SCAN run on wurtzite GaAs (P6₃mc) finished: unit-cell volume (4 atoms) = 90.91 Å³
r2SCAN run on Sn2Ge5Te7 (R-3m) finished: cell volume V (hexagonal axes) = 1183 Å³, number of formula units Z = 3
PET-OMAD-S (machine-learned potential) run on CaBe₂Ge₂ (P4/nmm) finished: unit cell volume (10 atoms) = 155.0 Å³
MACE-MPA-0 (machine-learned potential) run on rock salt CrN (remark: not the ground state) finished: volume of the unit cell = 69.22 Å³, number of formula units Z = 4
LDA run on SnGe₂ (P6₂22) finished: cell volume V (9 atoms) = 185.5 Å³
r2SCAN+D4 run on W₂TeSeS₂ (Pm) finished: volume of the conventional unit cell = 123.6 Å³, number of formula units Z = 1
HSE06+D3 run on Hg₃ZnTe₄ (P4̄3m) finished: unit cell volume = 254.9 Å³, number of formula units Z = 1
LDA run on Y2Sc2InN5 (C2/m) finished: volume of the conventional unit cell (Z = 2) = 248.8 Å³, volume per atom = 12.44 Å³